Computed values

NaCaBiBr<sub>6</sub> (sodium calcium bismuth bromide) (P-31c, trigonal); r²SCAN+rVV10; hole effective mass in the ab plane: 5.2 m_e; m*<sub>h</sub>,∥c: 7.9 m_e
MgBr<sub>2</sub>/WS<sub>2</sub> vdW heterojunction; r²SCAN+rVV10 with HSE06 band edges; electron barrier from the bottom layer into the top layer: 1.68 eV
Ti<sub>5</sub>Ru<sub>3</sub>Ga<sub>2</sub> intermetallic (P3m1, trigonal); DFT-HSE06; calculated band gap E<sub>g</sub>: 0.00 eV
BaPd<sub>2</sub>InAl intermetallic (P4/nmm, tetragonal); r²SCAN+rVV10; average volume per atom: 22.5 A^3/atom
Zn3HgS3Se (Amm2); DFT-HSE06; average volume per atom: 22.2 A^3/atom
perovskite YScO<sub>3</sub>; r²SCAN, Reuss's bound at 300 K; bulk modulus in the Reuss approximation at room temperature from the r2SCAN meta-GGA: 168.5 GPa
LaCoGa2 (Cmcm); DFT-r2SCAN; interband imaginary permittivity ε″ at 0.5 eV: 61; interband imaginary permittivity ε″ at 0.75 eV: 39; interband imaginary permittivity ε″ at 1 eV: 38; interband imaginary permittivity ε″ at 1.25 eV: 28; interband imaginary permittivity ε″ at 1.5 eV: 22; interband imaginary permittivity ε″ at 2 eV: 20
CaLa<sub>2</sub>Se<sub>4</sub> (calcium lanthanum selenide) (Fd-3m, cubic); r²SCAN+rVV10; E<sub>form</sub>: -2.20 eV per atom
CmMnSbO (P4/nmm, tetragonal); DFT-r2SCAN; ΔE<sub>hull</sub>: 0.0 meV per atom; atomisation energy per atom: 4.95 eV per atom; crystallographic density D<sub>x</sub>: 8.98 g/cm³; net magnetic moment: 0.00 μB per formula unit; ΔE<sub>f</sub> with SOC: -1.830 eV per atom
PdRhTe3 (Cmc21); DFT-r2SCAN; real part of the relative permittivity at 633 nm: 3.9; imaginary part of the dielectric function at 633 nm: 18
KAu(SO<sub>4</sub>)<sub>2</sub> (C2/c, monoclinic), positive charge carriers (holes); HSE06 + SOC (remark: The holes are so heavy that they may hop rather than move in bands, which the calculation assumes); thermoelectric power (TEP) at room temperature with doping of 1e+18 per cubic centimetre: 730 μV/K; thermoelectric power (TEP) at room temperature with doping of 1e+19 per cubic centimetre: 531 μV/K; thermoelectric power (TEP) at room temperature with doping of 1e+20 per cubic centimetre: 334 μV/K; thermoelectric power (TEP) at room temperature with doping of 1e+21 per cubic centimetre: 144 μV/K
Be<sub>3</sub>Cd<sub>5</sub>S<sub>8</sub> (beryllium cadmium sulfide) (R3m, rhombohedral); PET-MAD-S 1.6 (machine-learned potential); average volume per atom: 21.0 A^3/atom
PdSeS (P2<sub>1</sub>2<sub>1</sub>2<sub>1</sub>, orthorhombic), temperature: 300; Boltzmann equation in r²SCAN+rVV10; Tr(κ<sub>L</sub>)/3 at room temperature from DFT (r2SCAN) and the Boltzmann transport equation: 12.96 W m-1 K-1; lattice thermal conductivity along the least conductive direction at room temperature (BTE, r2SCAN): 2.05 W m-1 K-1; κ<sub>L</sub>,max/κ<sub>L</sub>,min at room temperature (r2SCAN, BTE): 9.84; average relative linewidth ⟨Γ/ω⟩ at room temperature from the r2SCAN phonon Boltzmann equation: 0.68 %; coherence fraction κ<sub>C</sub>/(κ<sub>P</sub> + κ<sub>C</sub>) at room temperature from r2SCAN BTE calculations: 0.54 %
Sc<sub>2</sub>ZrO (scandium zirconium oxide) (Cmmm, orthorhombic); DFT-r2SCAN; DOS near E<sub>F</sub> (about ±0.2 eV): 0.882 states/eV per atom; average band velocity magnitude at E<sub>F</sub>: 3.041 10⁵ m/s; direction-averaged Drude plasma frequency: 3.924 eV; directionally averaged resistivity–mean free path product: 11.62 10⁻¹⁶ Ω m²
Fe2SiO4 (Pnma); r²SCAN+U; net spin moment: 0.00 Bohr magnetons per atom
Mn<sub>2</sub>Pd<sub>9</sub>Al intermetallic (P4/mmm, tetragonal); DFT-r2SCAN; magnitude of C<sub>Q</sub>(Al): 0.886 MHz; Al NQR frequency ν<sub>NQR</sub> (highest line): 0.266 MHz
K<sub>4</sub>CaNp<sub>3</sub>O<sub>12</sub> (potassium calcium neptunium oxide) (Im-3m, cubic); r²SCAN+U; zz component of the K electric-field-gradient tensor in its principal axis system: 0.65 ×10²¹ V/m²; η<sub>Q</sub>(K): 0.00; magnitude of C<sub>Q</sub>(K): 0.948 MHz; K NQR frequency ν<sub>NQR</sub> (highest line): 0.474 MHz; zz component of the Ca electric-field-gradient tensor in its principal axis system: 0.00 ×10²¹ V/m²
Sn6S2Se3Te (C2/m); optB88-vdW (remark: doubtful: it includes the strain energy of another functional's geometry); E<sub>form</sub>: -0.47 eV per atom
K<sub>4</sub>Na<sub>2</sub>AsP (P-6m2, hexagonal); DFT-PBEsol; calculated minimum direct energy gap: 0.300 eV
TmCu3S3 (R-3); DFT-HSE06; static dielectric constant κ: 13.9
Ag<sub>5</sub>CuF<sub>6</sub> (silver copper fluoride) (P-1, triclinic); DFT-r2SCAN; zz component of the Cu electric-field-gradient tensor in its principal axis system: -20.8 ×10²¹ V/m²; η<sub>Q</sub>(Cu): 0.32; magnitude of C<sub>Q</sub>(Cu): 111 MHz; Cu NQR frequency ν<sub>NQR</sub> (highest line): 56.2 MHz
Zr<sub>5</sub>SiSb<sub>3</sub> (P6<sub>3</sub>/mcm, hexagonal); DFT-r2SCAN; C<sub>11</sub>: 230 GPa; C<sub>12</sub>: 80.1 GPa; C<sub>13</sub>: 64.4 GPa; C<sub>33</sub>: 222 GPa; C<sub>44</sub>: 70.6 GPa
Na<sub>2</sub>PtS<sub>2</sub> (sodium platinum sulfide) (Cmc2<sub>1</sub>, orthorhombic); r²SCAN + SOC (remark: The undoped crystal's own electrons and holes change the coefficient by 10 μV/K or more up to 10¹⁸ per cm³ at 900 K, and the second set's often at heavier doping and lower temperature too. Those values hang on the gap, and on giving electrons and holes the same relaxation time. r2SCAN usually makes a gap too narrow. HSE06 gives these bands a gap of 2.26 eV); 900 K thermoelectric power (TEP) without doping: -393 μV/K
RbPN2 (C2/c); DFT-r2SCAN; electron effective mass m<sub>n</sub>* (density of states): 0.45 m_e; conduction-band effective DOS at room temperature: 7.6e+18 per cm³; E<sub>CB2</sub> − E<sub>CB1</sub>: 1.88 eV; hole mass: 2.1 m_e; density of states effective mass of holes: 6.1 m_e; effective density of states at the valence band edge at room temperature: 3.8e+20 per cm³